Calculated properties

* TbBS₃ in Pna2₁: DFT (r2SCAN) static εr 13.2
* Mg4SnSi in R-3m: DFT (r2SCAN) static εr 21.3